Calculated properties

vacancy-ordered double perovskite Rb2SeBr6 [Fm-3m] was studied in vdW-DF-C09, where its unit cell volume equals 1121 Å³ and its number of atoms in the cell equals 36.
hexagonal tantalum carbide (TaC) [No. 194] was studied in DFT (PBEsol), where its cell volume (Z = 4) equals 89.52 Å³.
tetragonal yttrium rhodium silicide Y2RhSi2 [No. 127] was studied in AM05, where its cell volume V equals 185.4 Å³ and its number of atoms in the cell equals 10.
Within PET-MAD-S 1.6+D3(BJ) (machine-learned potential), cubic cesium hexafluorostannate (Cs2SnF6) [No. 225] is found to have a unit-cell volume of 749.6 Å³, a number of formula units Z of 4 and a volume per atom of 20.82 Å³.